{"formula": "rhombohedral K5BrCl4", "sg": "R-3m", "xc": "r2SCAN+rVV10 shifted to the HSE06 gap", "photon energy at which the direct absorption coefficient reaches 1 μm⁻¹ [eV]": 6.02, "theoretical absorption onset energy minus bandgap [eV]": 0.13, "photon energy at which the direct absorption coefficient reaches 10 μm⁻¹ [eV]": 7.07, "direct-transition absorption coefficient α(589 nm) [per μm]": 0.00, "ideal solar cell efficiency for a 0.5 μm thick absorber with direct absorption only [%]": 0.0}